Computed values

Ag<sub>2</sub>HgSiS<sub>2</sub>Se<sub>2</sub> (space group Fmm2)
functional: SCAN
theoretical band gap E<sub>g</sub>: 0.36 eV

Cr<sub>2</sub>(CN<sub>2</sub>)<sub>3</sub> (space group R-3c), at T = 600 K
functional: DFT-r2SCAN
median group velocity of heat-carrying phonons: 3.7 km/s

NiHf<sub>2</sub>S<sub>4</sub> (space group Cm)
functional: DFT-r2SCAN
bulk modulus K: 80 GPa

PbFe2(P2O7)2 (space group P-1)
functional: r²SCAN+U
VB effective density of states at 300 K: 1.6e+20 per cm³
energy separation to the next valence band of the same spin: 0.08 eV
energy spacing ΔE between the α- and β-spin valence-band tops: 0.03 eV

B2 MnPd, -2.4% isotropic strain within the (001) plane
functional: r²SCAN+SOC
remark: not the ground state
magnetic moment per atom: 2.31 μB/atom

HgCd<sub>2</sub>Se<sub>3</sub> (space group Cc)
functional: r²SCAN+rVV10 shifted to the HSE06 gap
refractive index at 589 nm for light polarized at 3° to a: 2.81
index of refraction for b-polarized light (589 nm): 2.81
index of refraction at 589 nm almost perpendicular to the ab-plane: 2.83

Ag<sub>3</sub>SnGe<sub>3</sub>SiP<sub>6</sub> (space group Cm), (110)-oriented surface
functional: r²SCAN+rVV10
remark: may be polar
surface energy σ: 1.05 J m-2

film of ScNiBi(110) [F-43m] on Sb<sub>2</sub>S<sub>3</sub>(100) [Pnma]
functional: r²SCAN+rVV10
work of separation W<sub>sep</sub>: 1.25 J m-2
shortest nearest-neighbor distance across the interface: 2.16 Å
interfacial dipole: -0.77 eV

amorphous silicon yttrium aluminum oxide (Si<sub>0.45</sub>Y<sub>0.36</sub>Al<sub>0.19</sub>O<sub>1.725</sub>)
functional: a learned potential
mass density (ρ): 3.500 g/cc
number density n: 74.25 atoms/nm³
mean cation coordination number: 4.985

AgZn<sub>4</sub>Ga (space group C2/c)
functional: DFT-r2SCAN
NN Zn–Zn separation: 2.61 Å
nearest-neighbour bond length d(Zn–Ga): 2.63 Å
nearest-neighbour bond length d(Ag–Zn): 2.69 Å

Ba<sub>8</sub>PtAu<sub>4</sub> (space group R-3m)
functional: DFT-r2SCAN
fraction of daylight transmitted by a 10-nm-thick film: 57 %
bandwidth of hyperbolic dispersion: 0.00 eV
mean imaginary dielectric constant ε₂ due to interband transitions at wavelengths of 800 to 2500 nm: 27

GaAl<sub>2</sub>P<sub>2</sub>Sb (space group I-4m2)
functional: DFT-PBEsol
lowest optical phonon frequency at Γ (imaginary shown as negative): 71.34 1/cm